- Ba1 Bi1 Na1 (P-62m, no. 189): r2SCAN with spin–orbit coupling (remark: The undoped crystal's own electrons and holes change the coefficient by 10 μV/K or more up to 10¹⁸ per cm³ at 600 K and up to 10¹⁹ at 900 K, and the second set's often at heavier doping and lower temperature too. Those values, of which some even have their sign reversed, hang on the gap, and on giving electrons and holes the same relaxation time. r2SCAN usually makes a gap too narrow. HSE06 gives these bands a gap of 0.47 eV) intrinsic σ/τ at 300 K 1.6e-05 ×10¹⁸ per Ω m s, intrinsic σ/τ at 600 K 0.0098 ×10¹⁸ per Ω m s, intrinsic σ/τ at 900 K 0.12 ×10¹⁸ per Ω m s
- ordered Sn0.5Si0.5Se2 (P-42c, no. 112): r2SCAN with spin–orbit coupling (remark: The undoped crystal's own electrons and holes change the coefficient by 10 μV/K or more up to 10¹⁸ per cm³ at 600 K and up to 10¹⁹ at 900 K, and the second set's often at heavier doping and lower temperature too. Those values, of which some even have their sign reversed, hang on the gap, and on giving electrons and holes the same relaxation time. r2SCAN usually makes a gap too narrow. HSE06 gives these bands a gap of 1.22 eV) undoped conductivity σ along lattice vector a divided by scattering time τ at 600 K 0.0095 ×10¹⁸ per Ω m s, undoped conductivity σ along lattice vector a divided by scattering time τ at 900 K 0.16 ×10¹⁸ per Ω m s, ratio of c-axis electrical conductivity to relaxation time at 600 K without doping 0.010 ×10¹⁸ per Ω m s, ratio of c-axis electrical conductivity to relaxation time at 900 K without doping 0.17 ×10¹⁸ per Ω m s
- Bi1 La2 N1 (P4/nmm, no. 129): r2SCAN with spin–orbit coupling (remark: The undoped crystal's own electrons and holes change the coefficient by 10 μV/K or more up to 10²⁰ per cm³ at 300 K, up to 10²⁰ at 600 K and up to 10²¹ at 900 K, and the second set's often at heavier doping and lower temperature too. Those values, of which some even have their sign reversed, hang on the overlap, and on giving electrons and holes the same relaxation time. r2SCAN can close a real gap) intrinsic σ/τ at 300 K 14 ×10¹⁸ per Ω m s, intrinsic σ/τ at 600 K 17 ×10¹⁸ per Ω m s, intrinsic σ/τ at 900 K 21 ×10¹⁸ per Ω m s
- S2 Sb2 Se1 (Pnma, no. 62): r2SCAN with spin–orbit coupling (remark: The undoped crystal's own electrons and holes change the coefficient by 10 μV/K or more up to 10¹⁸ per cm³ at 600 K and up to 10¹⁹ at 900 K, and the second set's often at heavier doping and lower temperature too. Those values, of which some even have their sign reversed, hang on the gap, and on giving electrons and holes the same relaxation time. r2SCAN usually makes a gap too narrow. HSE06 gives these bands a gap of 0.73 eV) ratio of c-axis electrical conductivity to relaxation time at 300 K without doping 3.8e-05 ×10¹⁸ per Ω m s, ratio of c-axis electrical conductivity to relaxation time at 600 K without doping 0.016 ×10¹⁸ per Ω m s, ratio of c-axis electrical conductivity to relaxation time at 900 K without doping 0.13 ×10¹⁸ per Ω m s
- P1 Si1 (R-3m, no. 166): r2SCAN with spin–orbit coupling (remark: The undoped crystal's own electrons and holes change the coefficient by 10 μV/K or more up to 10¹⁸ per cm³ at 600 K and up to 10¹⁹ at 900 K, and the second set's often at heavier doping and lower temperature too. Those values hang on the gap, and on giving electrons and holes the same relaxation time. r2SCAN usually makes a gap too narrow. HSE06 gives these bands a gap of 1.09 eV) undoped conductivity σ along lattice vector a divided by scattering time τ at 600 K 0.0079 ×10¹⁸ per Ω m s, undoped conductivity σ along lattice vector a divided by scattering time τ at 900 K 0.16 ×10¹⁸ per Ω m s, ratio of c-axis electrical conductivity to relaxation time at 600 K without doping 0.017 ×10¹⁸ per Ω m s, ratio of c-axis electrical conductivity to relaxation time at 900 K without doping 0.29 ×10¹⁸ per Ω m s
- SrCuSbTe3 (P21/m): r2SCAN with spin–orbit coupling (remark: The undoped crystal's own electrons and holes change the coefficient by 10 μV/K or more up to 10¹⁹ per cm³ at 600 K and up to 10²⁰ at 900 K, and the second set's often at heavier doping and lower temperature too. Those values, of which some even have their sign reversed, hang on the gap, and on giving electrons and holes the same relaxation time. r2SCAN usually makes a gap too narrow. HSE06 gives these bands a gap of 0.89 eV) intrinsic σ/τ at 300 K 0.00077 ×10¹⁸ per Ω m s, intrinsic σ/τ at 600 K 0.12 ×10¹⁸ per Ω m s, intrinsic σ/τ at 900 K 0.72 ×10¹⁸ per Ω m s
- NiAs-type MgTe: r2SCAN with spin–orbit coupling (remark: The undoped crystal's own electrons and holes change the coefficient by 10 μV/K or more up to 10¹⁸ per cm³ at 900 K, and the second set's often at heavier doping and lower temperature too. Those values hang on the gap, and on giving electrons and holes the same relaxation time. r2SCAN usually makes a gap too narrow. HSE06 gives these bands a gap of 1.24 eV) intrinsic σ/τ at 600 K 7e-05 ×10¹⁸ per Ω m s, intrinsic σ/τ at 900 K 0.0057 ×10¹⁸ per Ω m s
- ordered Cd0.75Zn0.25O (Pmn21, no. 31): r2SCAN with spin–orbit coupling (remark: The undoped crystal's own electrons and holes change the coefficient by 10 μV/K or more up to 10¹⁸ per cm³ at 300 K, up to 10¹⁹ at 600 K and up to 10²⁰ at 900 K, and the second set's often at heavier doping and lower temperature too. Those values, of which some even have their sign reversed, hang on the gap, and on giving electrons and holes the same relaxation time. r2SCAN usually makes a gap too narrow. HSE06 gives these bands a gap of 1.29 eV) undoped conductivity σ along lattice vector a divided by scattering time τ at 300 K 0.015 ×10¹⁸ per Ω m s, undoped conductivity σ along lattice vector a divided by scattering time τ at 600 K 0.44 ×10¹⁸ per Ω m s, undoped conductivity σ along lattice vector a divided by scattering time τ at 900 K 1.6 ×10¹⁸ per Ω m s, undoped electrical conductivity over relaxation time along the b axis at 300 K 0.014 ×10¹⁸ per Ω m s, undoped electrical conductivity over relaxation time along the b axis at 600 K 0.44 ×10¹⁸ per Ω m s, undoped electrical conductivity over relaxation time along the b axis at 900 K 1.6 ×10¹⁸ per Ω m s
- Ba2LaAg5Se6 (C2/m): HSE06 with spin–orbit coupling undoped electrical conductivity over relaxation time along the best-conducting direction at 900 K 6.1e-05 ×10¹⁸ per Ω m s, second-highest principal conductivity over scattering time at 900 K without doping 2.6e-05 ×10¹⁸ per Ω m s, σ_3/τ (undoped, 900 K) 7.3e-06 ×10¹⁸ per Ω m s
- H14 Mg3 Yb4 (P-62m, no. 189): r2SCAN with spin–orbit coupling (remark: The undoped crystal's own electrons and holes change the coefficient by 10 μV/K or more up to 10¹⁹ per cm³ at 300 K, up to 10²¹ at 600 K and up to 10²¹ at 900 K, and the second set's often at heavier doping and lower temperature too. Those values, of which some even have their sign reversed, hang on the gap, and on giving electrons and holes the same relaxation time. r2SCAN usually makes a gap too narrow. HSE06 gives these bands a gap of 1.83 eV; The holes are so heavy that they may hop rather than move in bands, which the calculation assumes) undoped conductivity σ along lattice vector a divided by scattering time τ at 300 K 0.012 ×10¹⁸ per Ω m s, undoped conductivity σ along lattice vector a divided by scattering time τ at 600 K 1.4 ×10¹⁸ per Ω m s, undoped conductivity σ along lattice vector a divided by scattering time τ at 900 K 7.2 ×10¹⁸ per Ω m s, ratio of c-axis electrical conductivity to relaxation time at 300 K without doping 0.025 ×10¹⁸ per Ω m s, ratio of c-axis electrical conductivity to relaxation time at 600 K without doping 2.6 ×10¹⁸ per Ω m s, ratio of c-axis electrical conductivity to relaxation time at 900 K without doping 11 ×10¹⁸ per Ω m s
- Hg2 Mg1 Se3 (Imm2, no. 44): r2SCAN with spin–orbit coupling (remark: The undoped crystal's own electrons and holes change the coefficient by 10 μV/K or more up to 10¹⁸ per cm³ at 600 K and up to 10¹⁹ at 900 K, and the second set's often at heavier doping and lower temperature too. Those values, of which some even have their sign reversed, hang on the gap, and on giving electrons and holes the same relaxation time. r2SCAN usually makes a gap too narrow. HSE06 gives these bands a gap of 0.88 eV) intrinsic σ/τ at 300 K 0.00017 ×10¹⁸ per Ω m s, intrinsic σ/τ at 600 K 0.043 ×10¹⁸ per Ω m s, intrinsic σ/τ at 900 K 0.34 ×10¹⁸ per Ω m s
- Br4 Cs2 O2 U1 (P21/c, no. 14): r2SCAN with spin–orbit coupling (remark: The holes are so heavy that they may hop rather than move in bands, which the calculation assumes) intrinsic σ/τ at 900 K 1.2e-05 ×10¹⁸ per Ω m s
- Ag2SnTe2S (Cmc21): r2SCAN with spin–orbit coupling (remark: The undoped crystal's own electrons and holes change the coefficient by 10 μV/K or more up to 10¹⁹ per cm³ at 300 K, up to 10²⁰ at 600 K and up to 10²⁰ at 900 K, and the second set's often at heavier doping and lower temperature too. Those values, of which some even have their sign reversed, hang on the gap, and on giving electrons and holes the same relaxation time. r2SCAN usually makes a gap too narrow. HSE06 gives these bands a gap of 0.52 eV) undoped conductivity σ along lattice vector a divided by scattering time τ at 300 K 0.060 ×10¹⁸ per Ω m s, undoped conductivity σ along lattice vector a divided by scattering time τ at 600 K 0.52 ×10¹⁸ per Ω m s, undoped conductivity σ along lattice vector a divided by scattering time τ at 900 K 1.2 ×10¹⁸ per Ω m s, undoped electrical conductivity over relaxation time along the b axis at 300 K 0.10 ×10¹⁸ per Ω m s, undoped electrical conductivity over relaxation time along the b axis at 600 K 0.83 ×10¹⁸ per Ω m s, undoped electrical conductivity over relaxation time along the b axis at 900 K 1.9 ×10¹⁸ per Ω m s
- Bi1 O3 Sr1 (C2/m, no. 12): HSE06 with spin–orbit coupling intrinsic σ/τ at 600 K 0.00073 ×10¹⁸ per Ω m s, intrinsic σ/τ at 900 K 0.030 ×10¹⁸ per Ω m s
- Ag2 B1 In1 Se4 (I-4, no. 82): r2SCAN with spin–orbit coupling (remark: The undoped crystal's own electrons and holes change the coefficient by 10 μV/K or more up to 10¹⁸ per cm³ at 900 K, and the second set's often at heavier doping and lower temperature too. Those values hang on the gap, and on giving electrons and holes the same relaxation time. r2SCAN usually makes a gap too narrow. HSE06 gives these bands a gap of 1.51 eV) intrinsic σ/τ at 600 K 0.00086 ×10¹⁸ per Ω m s, intrinsic σ/τ at 900 K 0.033 ×10¹⁸ per Ω m s
- ordered CuIn0.5Al0.5SeS (P1, no. 1): HSE06 with spin–orbit coupling undoped electrical conductivity over relaxation time along the best-conducting direction at 900 K 0.00016 ×10¹⁸ per Ω m s, second-highest principal conductivity over scattering time at 900 K without doping 0.00015 ×10¹⁸ per Ω m s, σ_3/τ (undoped, 900 K) 0.00013 ×10¹⁸ per Ω m s
- As3 Sr2 Zn2 (C2/m, no. 12): HSE06 with spin–orbit coupling undoped electrical conductivity over relaxation time along the best-conducting direction at 600 K 0.024 ×10¹⁸ per Ω m s, undoped electrical conductivity over relaxation time along the best-conducting direction at 900 K 0.34 ×10¹⁸ per Ω m s, second-highest principal conductivity over scattering time at 600 K without doping 0.013 ×10¹⁸ per Ω m s, second-highest principal conductivity over scattering time at 900 K without doping 0.16 ×10¹⁸ per Ω m s, σ_3/τ (undoped, 600 K) 0.0026 ×10¹⁸ per Ω m s, σ_3/τ (undoped, 900 K) 0.030 ×10¹⁸ per Ω m s
- Cu2 Hf1 S3 (P21/m, no. 11): r2SCAN with spin–orbit coupling (remark: The undoped crystal's own electrons and holes change the coefficient by 10 μV/K or more up to 10¹⁸ per cm³ at 600 K and up to 10¹⁹ at 900 K, and the second set's often at heavier doping and lower temperature too. Those values hang on the gap, and on giving electrons and holes the same relaxation time. r2SCAN usually makes a gap too narrow) intrinsic σ/τ at 600 K 0.0088 ×10¹⁸ per Ω m s, intrinsic σ/τ at 900 K 0.14 ×10¹⁸ per Ω m s
- Sc2SiS (R-3m): HSE06 with spin–orbit coupling undoped conductivity σ along lattice vector a divided by scattering time τ at 300 K 240 ×10¹⁸ per Ω m s, undoped conductivity σ along lattice vector a divided by scattering time τ at 600 K 250 ×10¹⁸ per Ω m s, undoped conductivity σ along lattice vector a divided by scattering time τ at 900 K 250 ×10¹⁸ per Ω m s, ratio of c-axis electrical conductivity to relaxation time at 300 K without doping 150 ×10¹⁸ per Ω m s, ratio of c-axis electrical conductivity to relaxation time at 600 K without doping 150 ×10¹⁸ per Ω m s, ratio of c-axis electrical conductivity to relaxation time at 900 K without doping 150 ×10¹⁸ per Ω m s
- Ba2Mg2P3 (C2/m): r2SCAN with spin–orbit coupling (remark: The undoped crystal's own electrons and holes change the coefficient by 10 μV/K or more up to 10¹⁸ per cm³ at 600 K and up to 10¹⁹ at 900 K, and the second set's often at heavier doping and lower temperature too. Those values, of which some even have their sign reversed, hang on the gap, and on giving electrons and holes the same relaxation time. r2SCAN usually makes a gap too narrow. HSE06 gives these bands a gap of 0.94 eV) intrinsic σ/τ at 300 K 3.5e-05 ×10¹⁸ per Ω m s, intrinsic σ/τ at 600 K 0.026 ×10¹⁸ per Ω m s, intrinsic σ/τ at 900 K 0.27 ×10¹⁸ per Ω m s
- Cu2CdSnTe3Se (Cm): r2SCAN with spin–orbit coupling (remark: The undoped crystal's own electrons and holes change the coefficient by 10 μV/K or more up to 10¹⁹ per cm³ at 300 K, up to 10²⁰ at 600 K and up to 10²⁰ at 900 K, and the second set's often at heavier doping and lower temperature too. Those values, of which some even have their sign reversed, hang on the gap, and on giving electrons and holes the same relaxation time. r2SCAN usually makes a gap too narrow. HSE06 gives these bands a gap of 0.51 eV) undoped electrical conductivity over relaxation time along the best-conducting direction at 300 K 0.61 ×10¹⁸ per Ω m s, undoped electrical conductivity over relaxation time along the best-conducting direction at 600 K 2.2 ×10¹⁸ per Ω m s, undoped electrical conductivity over relaxation time along the best-conducting direction at 900 K 4.6 ×10¹⁸ per Ω m s, second-highest principal conductivity over scattering time at 300 K without doping 0.49 ×10¹⁸ per Ω m s, second-highest principal conductivity over scattering time at 600 K without doping 1.8 ×10¹⁸ per Ω m s, second-highest principal conductivity over scattering time at 900 K without doping 3.7 ×10¹⁸ per Ω m s
- rhombohedral CaC6: r2SCAN with spin–orbit coupling (remark: The undoped crystal's own electrons and holes change the coefficient by 10 μV/K or more up to 10²¹ per cm³ at 300 K, up to 10²¹ at 600 K and up to 10²¹ at 900 K, and the second set's often at heavier doping and lower temperature too. Those values, of which some even have their sign reversed, hang on the overlap, and on giving electrons and holes the same relaxation time. r2SCAN can close a real gap. HSE06 gives these bands no gap) intrinsic σ/τ at 300 K 740 ×10¹⁸ per Ω m s, intrinsic σ/τ at 600 K 740 ×10¹⁸ per Ω m s, intrinsic σ/τ at 900 K 730 ×10¹⁸ per Ω m s
- Ca1 Te2 (I4/mcm, no. 140): r2SCAN with spin–orbit coupling (remark: The undoped crystal's own electrons and holes change the coefficient by 10 μV/K or more up to 10¹⁸ per cm³ at 300 K, up to 10¹⁹ at 600 K and up to 10²⁰ at 900 K, and the second set's often at heavier doping and lower temperature too. Those values, of which some even have their sign reversed, hang on the gap, and on giving electrons and holes the same relaxation time. r2SCAN usually makes a gap too narrow. HSE06 gives these bands a gap of 0.58 eV) undoped conductivity σ along lattice vector a divided by scattering time τ at 300 K 0.028 ×10¹⁸ per Ω m s, undoped conductivity σ along lattice vector a divided by scattering time τ at 600 K 1.1 ×10¹⁸ per Ω m s, undoped conductivity σ along lattice vector a divided by scattering time τ at 900 K 4.7 ×10¹⁸ per Ω m s, ratio of c-axis electrical conductivity to relaxation time at 300 K without doping 0.0044 ×10¹⁸ per Ω m s, ratio of c-axis electrical conductivity to relaxation time at 600 K without doping 0.16 ×10¹⁸ per Ω m s, ratio of c-axis electrical conductivity to relaxation time at 900 K without doping 0.65 ×10¹⁸ per Ω m s
- CaGa2As2 (R-3m): HSE06 with spin–orbit coupling undoped conductivity σ along lattice vector a divided by scattering time τ at 300 K 0.00052 ×10¹⁸ per Ω m s, undoped conductivity σ along lattice vector a divided by scattering time τ at 600 K 0.060 ×10¹⁸ per Ω m s, undoped conductivity σ along lattice vector a divided by scattering time τ at 900 K 0.41 ×10¹⁸ per Ω m s, ratio of c-axis electrical conductivity to relaxation time at 300 K without doping 0.0017 ×10¹⁸ per Ω m s, ratio of c-axis electrical conductivity to relaxation time at 600 K without doping 0.17 ×10¹⁸ per Ω m s, ratio of c-axis electrical conductivity to relaxation time at 900 K without doping 1.0 ×10¹⁸ per Ω m s
- HfSe3 (P21/m): r2SCAN with spin–orbit coupling (remark: The undoped crystal's own electrons and holes change the coefficient by 10 μV/K or more up to 10¹⁹ per cm³ at 600 K and up to 10²⁰ at 900 K, and the second set's often at heavier doping and lower temperature too. Those values, of which some even have their sign reversed, hang on the gap, and on giving electrons and holes the same relaxation time. r2SCAN usually makes a gap too narrow. HSE06 gives these bands a gap of 0.79 eV) undoped electrical conductivity over relaxation time along the best-conducting direction at 300 K 0.0028 ×10¹⁸ per Ω m s, undoped electrical conductivity over relaxation time along the best-conducting direction at 600 K 0.51 ×10¹⁸ per Ω m s, undoped electrical conductivity over relaxation time along the best-conducting direction at 900 K 3.7 ×10¹⁸ per Ω m s, second-highest principal conductivity over scattering time at 300 K without doping 0.0012 ×10¹⁸ per Ω m s, second-highest principal conductivity over scattering time at 600 K without doping 0.19 ×10¹⁸ per Ω m s, second-highest principal conductivity over scattering time at 900 K without doping 1.2 ×10¹⁸ per Ω m s
- RhSb2 (P21/c): r2SCAN with spin–orbit coupling (remark: The undoped crystal's own electrons and holes change the coefficient by 10 μV/K or more up to 10¹⁹ per cm³ at 300 K, up to 10²⁰ at 600 K and up to 10²⁰ at 900 K, and the second set's often at heavier doping and lower temperature too. Those values, of which some even have their sign reversed, hang on the gap, and on giving electrons and holes the same relaxation time. HSE06 gives these bands a gap of 0.14 eV) σ_3/τ (undoped, 300 K) 0.40 ×10¹⁸ per Ω m s, σ_3/τ (undoped, 600 K) 3.2 ×10¹⁸ per Ω m s, σ_3/τ (undoped, 900 K) 8.5 ×10¹⁸ per Ω m s
- C8H16Au2N8Zn (C2/m, no. 12): r2SCAN with spin–orbit coupling undoped electrical conductivity over relaxation time along the best-conducting direction at 900 K 0.00032 ×10¹⁸ per Ω m s, second-highest principal conductivity over scattering time at 900 K without doping 4.1e-06 ×10¹⁸ per Ω m s, σ_3/τ (undoped, 900 K) 2.4e-06 ×10¹⁸ per Ω m s
- ZrTe5 (Cmcm): r2SCAN with spin–orbit coupling (remark: The undoped crystal's own electrons and holes change the coefficient by 10 μV/K or more up to 10¹⁹ per cm³ at 300 K, up to 10²⁰ at 600 K and up to 10²⁰ at 900 K, and the second set's often at heavier doping and lower temperature too. Those values, of which some even have their sign reversed, hang on the gap, and on giving electrons and holes the same relaxation time. r2SCAN usually makes a gap too narrow. HSE06 gives these bands a gap of 0.07 eV) intrinsic σ/τ at 600 K 7.9 ×10¹⁸ per Ω m s, intrinsic σ/τ at 900 K 18 ×10¹⁸ per Ω m s
- ordered SnTe0.2Se0.8 (C2/m, no. 12): HSE06 with spin–orbit coupling σ_3/τ (undoped, 300 K) 0.28 ×10¹⁸ per Ω m s, σ_3/τ (undoped, 600 K) 2.9 ×10¹⁸ per Ω m s, σ_3/τ (undoped, 900 K) 7.8 ×10¹⁸ per Ω m s
- α-AgSbS2 (C2/c, no. 15): r2SCAN with spin–orbit coupling intrinsic σ/τ at 900 K 0.00074 ×10¹⁸ per Ω m s
- Ba1 Cu1 La1 Se1 Te2 (Cmcm, no. 63): r2SCAN with spin–orbit coupling (remark: The undoped crystal's own electrons and holes change the coefficient by 10 μV/K or more up to 10¹⁸ per cm³ at 900 K, and the second set's often at heavier doping and lower temperature too. Those values hang on the gap, and on giving electrons and holes the same relaxation time. r2SCAN usually makes a gap too narrow. HSE06 gives these bands a gap of 1.22 eV) intrinsic σ/τ at 600 K 0.00049 ×10¹⁸ per Ω m s, intrinsic σ/τ at 900 K 0.018 ×10¹⁸ per Ω m s
- Al2 Mo1 O6 (P42/mnm, no. 136): r2SCAN with spin–orbit coupling (remark: The undoped crystal's own electrons and holes change the coefficient by 10 μV/K or more up to 10¹⁸ per cm³ at 900 K, and the second set's often at heavier doping and lower temperature too. Those values hang on the gap, and on giving electrons and holes the same relaxation time. r2SCAN usually makes a gap too narrow. HSE06 gives these bands a gap of 2.21 eV) intrinsic σ/τ at 600 K 3.9e-05 ×10¹⁸ per Ω m s, intrinsic σ/τ at 900 K 0.0036 ×10¹⁸ per Ω m s